Computed values

Q: What does r²SCAN0 give for Ba7Ca8PbO16 [Pm]?
A: The unit-cell volume (32 atoms) is 558.4 Å³.

Q: What does PBE give for cubic LiCrRu2 [Fm-3m]?
A: The unit-cell volume (Z = 4) is 197.5 Å³ and the volume per atom is 12.35 Å³.

Task: estimate the PET-MAD-S 1.6 (machine-learned potential) result for cubic Y3Si [Pm-3m].
Answer: unit-cell volume 100.0 Å³ and number of atoms in the cell 4

Q: What does r²SCANh give for rock-salt CaSe [Fm-3m]?
A: The unit-cell volume is 209.7 Å³ and the number of atoms in the cell is 8.

Q: What does PBE give for cubic Ru3Pt [Pm-3m]?
A: The unit-cell volume (4 atoms) is 56.64 Å³.

Task: estimate the LDA result for trigonal Mo3RuN4 [P-3m1].
Answer: unit-cell volume (8 atoms) 76.77 Å³

Task: estimate the TPSS result for tetragonal BaTaNO2 [P4/mmm].
Answer: unit-cell volume (Z = 1) 69.74 Å³

Task: estimate the r2SCAN result for tetragonal V3Cu2 [I4/mmm].
Answer: unit-cell volume 127.8 Å³ and number of formula units Z 2

Task: estimate the rev-vdW-DF2 result for WRe2S4Se2 [P-6m2].
Answer: unit-cell volume 177.1 Å³, number of formula units Z 1 and volume per atom 19.68 Å³

Q: What does r²SCAN+U+rVV10 give for monoclinic Zn2WO4 [C2/c]?
A: The unit-cell volume (28 atoms) is 368.5 Å³.

Q: What does PBEsol give for Hf2GeSiO8 [Pm]?
A: The unit-cell volume (12 atoms) is 126.4 Å³.

Task: estimate the PBEsol result for orthorhombic SnGeSi2O8 [Imm2].
Answer: unit-cell volume 223.8 Å³ and number of formula units Z 2

Task: estimate the PET-MAD-S 1.6 (machine-learned potential) result for BaAuSbSe3 [P21/m].
Answer: unit-cell volume (Z = 2) 337.5 Å³

Q: What does vdW-DF-cx give for monoclinic CdSn3O4 [Cm] (remark: doubtful: it relaxed to a cell whose proportions differ from the given one's by over 8%)?
A: The unit-cell volume (16 atoms) is 254.3 Å³ and the volume per atom is 15.90 Å³.

Q: What does MACE-MPA-0 (machine-learned potential) give for alpha-caesium chloride [Pm-3m]?
A: The unit-cell volume (2 atoms) is 74.00 Å³.

Q: What does PBE give for zinc blende aluminium antimonide?
A: The unit-cell volume is 241.3 Å³, the number of atoms in the cell is 8 and the volume per atom is 30.16 Å³.